{"formula": "BaPt2Al2", "sg": "I4/mmm", "xc": "HSE06", "density of states within about 0.2 eV of the Fermi level [states/eV per atom]": 0.380}
{"formula": "SrBa", "sg": "Pm-3m", "xc": "r2SCAN+D3(BJ)+SOC", "density of states within about 0.2 eV of the Fermi level [states/eV per atom]": 1.429, "mean Fermi velocity [10⁵ m/s]": 2.574}
{"formula": "Bi2GeN", "sg": "P63/mmc", "xc": "vdW-DF2", "density of states within about 0.2 eV of the Fermi level [states/eV per atom]": 0.405}
{"formula": "ZrVS4", "sg": "P-3m1", "xc": "LDA", "density of states within about 0.2 eV of the Fermi level [states/eV per atom]": 0.355, "spin polarisation near the Fermi level [%]": 39.73, "largest spin moment on one atom [μB]": 0.835, "magnetocrystalline anisotropy (positive for an easy axis) [meV/atom]": -0.003, "magnetocrystalline anisotropy per volume (positive for an easy axis) [MJ/m³]": -0.022, "orbital moment of the most magnetic element [μB]": -0.008}
{"formula": "Ru3Co3Ni2Al4", "sg": "P2/m", "case": "(100) slab, film thickness 18.2 Å", "xc": "PBEsol", "density of states within about 0.2 eV of the Fermi level [states/eV per atom]": 0.960, "spin polarisation near the Fermi level [%]": -4.88, "largest spin moment on one atom [μB]": 1.000}
{"formula": "LiMgPdSn-type CrFeCoGa", "xc": "PBEsol", "density of states within about 0.2 eV of the Fermi level [states/eV per atom]": 1.028, "mean Fermi velocity [10⁵ m/s]": 1.002, "spin polarisation near the Fermi level [%]": 94.82, "shear modulus (Hill average) [GPa]": 62.87, "Young's modulus (Hill average) [GPa]": 172.4, "elastic constant C11 [GPa]": 250.8}
{"formula": "Hf2InN", "sg": "P6_3/mmc", "xc": "HSE06", "density of states within about 0.2 eV of the Fermi level [states/eV per atom]": 0.273}
{"formula": "TiSnTaSe6", "sg": "P3m1", "xc": "rVV10", "density of states within about 0.2 eV of the Fermi level [states/eV per atom]": 0.385, "shear modulus (Hill average) [GPa]": 21.40, "Young's modulus (Hill average) [GPa]": 54.17, "elastic constant C11 [GPa]": 109.2, "elastic constant C12 [GPa]": 28.88, "elastic constant C13 [GPa]": 15.45}
{"formula": "Ni2AgCu5", "sg": "Pmm2", "case": "-2% [100] uniaxial strain", "xc": "r2SCAN+rVV10", "density of states within about 0.2 eV of the Fermi level [states/eV per atom]": 0.483}
{"formula": "Ti2V2C3N", "sg": "R-3m", "case": "(11-20) slab, film thickness 5.9 Å", "xc": "r2SCAN", "density of states within about 0.2 eV of the Fermi level [states/eV per atom]": 0.518}
{"formula": "Ti3Co2NiSi3", "sg": "Cm", "case": "+1.5% (001) biaxial strain", "xc": "optPBE-vdW", "density of states within about 0.2 eV of the Fermi level [states/eV per atom]": 0.687}
{"formula": "Ta2W3C2N3", "sg": "Amm2", "case": "-3% (010) biaxial strain", "xc": "r2SCAN", "density of states within about 0.2 eV of the Fermi level [states/eV per atom]": 0.181, "energy relative to the unstrained cell [meV/atom]": 57.06, "mean in-plane stress, positive in tension [GPa]": -29.52}
{"formula": "Zr4CoGa", "sg": "P4/mcc", "case": "(101) slab, film thickness 6.2 Å", "xc": "r2SCAN+SOC", "density of states within about 0.2 eV of the Fermi level [states/eV per atom]": 1.098}
{"formula": "Ag7Pb3", "sg": "C2/m", "xc": "r2SCAN", "density of states within about 0.2 eV of the Fermi level [states/eV per atom]": 0.318}
{"formula": "Sn3S2Se2Te2", "sg": "P3m1", "case": "lattice fixed to that of Pt3S2Se2Te2", "xc": "HSE06+D3(BJ)", "remark": "doubtful: it relaxed to a cell whose proportions differ from the given one's by over 8%", "density of states within about 0.2 eV of the Fermi level [states/eV per atom]": 0.216}
{"formula": "Fe2GaSi", "sg": "P4/mmm", "xc": "vdW-DF2", "density of states within about 0.2 eV of the Fermi level [states/eV per atom]": 0.882, "mean Fermi velocity [10⁵ m/s]": 2.655, "largest spin moment on one atom [μB]": 0.042}
{"formula": "PdPtGe", "sg": "P6_3mc", "case": "+1.2% (0001) biaxial strain", "xc": "r2SCAN", "density of states within about 0.2 eV of the Fermi level [states/eV per atom]": 0.333, "energy relative to the unstrained cell [meV/atom]": 3.223, "mean in-plane stress, positive in tension [GPa]": 2.599}
{"formula": "ScP (scandium monophosphide)", "sg": "P-6m2", "xc": "TPSS", "density of states within about 0.2 eV of the Fermi level [states/eV per atom]": 0.135}
{"formula": "Sr4CaHg", "sg": "P4/mmm", "xc": "HSEsol", "density of states within about 0.2 eV of the Fermi level [states/eV per atom]": 0.920, "shear modulus (Hill average) [GPa]": 8.06, "Young's modulus (Hill average) [GPa]": 20.76, "elastic constant C11 [GPa]": 29.21, "elastic constant C12 [GPa]": 8.43, "elastic constant C13 [GPa]": 12.89}
{"formula": "Zr2WAu", "sg": "Fm-3m", "xc": "HSE06", "density of states within about 0.2 eV of the Fermi level [states/eV per atom]": 0.764, "mean Fermi velocity [10⁵ m/s]": 3.848, "shear modulus (Hill average) [GPa]": 57.47, "Young's modulus (Hill average) [GPa]": 154.4, "elastic constant C11 [GPa]": 226.2, "elastic constant C12 [GPa]": 132.8}
{"formula": "Ta2Nb3Mn", "sg": "R-3m", "xc": "HSE06", "density of states within about 0.2 eV of the Fermi level [states/eV per atom]": 0.355}
{"formula": "Mg2ZrCu", "sg": "I4/mmm", "xc": "r2SCAN", "density of states within about 0.2 eV of the Fermi level [states/eV per atom]": 0.451}
{"formula": "Sc2C (discandium carbide)", "sg": "P-3m1", "xc": "LAK", "density of states within about 0.2 eV of the Fermi level [states/eV per atom]": 0.658, "mean Fermi velocity [10⁵ m/s]": 2.290}
{"formula": "Co3Al2Si", "sg": "P4/mmm", "case": "(110) surface, 3.9 Å film", "xc": "HISS", "density of states within about 0.2 eV of the Fermi level [states/eV per atom]": 0.191, "largest spin moment on one atom [μB]": 1.788}
{"formula": "CaLa2Ir", "sg": "R3m", "case": "at 4 gigapascals", "xc": "SOGGA", "density of states within about 0.2 eV of the Fermi level [states/eV per atom]": 1.111, "mean Fermi velocity [10⁵ m/s]": 2.719}
{"formula": "ScZrInGa", "sg": "P4mm", "case": "(110) slab, film thickness 6.5 Å", "xc": "PBEsol", "remark": "doubtful", "density of states within about 0.2 eV of the Fermi level [states/eV per atom]": 1.144}
{"formula": "ε-Ag3Sn", "case": "-0.75% [010] uniaxial strain", "xc": "TM", "remark": "doubtful", "density of states within about 0.2 eV of the Fermi level [states/eV per atom]": 0.251}
{"formula": "MnFe4", "sg": "C2/m", "xc": "optB88-vdW", "density of states within about 0.2 eV of the Fermi level [states/eV per atom]": 1.016, "spin polarisation near the Fermi level [%]": 39.21, "largest spin moment on one atom [μB]": 2.127}
{"formula": "ZrNbMn4", "sg": "F-43m", "case": "spins up-up-down-down", "xc": "r2SCAN", "density of states within about 0.2 eV of the Fermi level [states/eV per atom]": 1.163, "largest spin moment on one atom [μB]": 2.978}
{"formula": "Hf2GeN", "sg": "P6_3/mmc", "case": "+1.2% (0001) biaxial strain", "xc": "r2SCAN-L", "density of states within about 0.2 eV of the Fermi level [states/eV per atom]": 0.383, "mean in-plane stress, positive in tension [GPa]": 2.320}
{"formula": "RuCo2CuAl4", "sg": "I4/mmm", "case": "+1.5% (001) biaxial strain", "xc": "WC", "density of states within about 0.2 eV of the Fermi level [states/eV per atom]": 0.485}
{"formula": "Hf2LiGa", "sg": "Fm-3m", "case": "on the lattice of Hf2CuGa", "xc": "r2SCAN", "density of states within about 0.2 eV of the Fermi level [states/eV per atom]": 0.464, "mean Fermi velocity [10⁵ m/s]": 3.612, "Drude plasma energy (mean over directions) [eV]": 3.531, "resistivity times mean free path, ρλ (mean over directions) [10⁻¹⁶ Ω m²]": 18.03}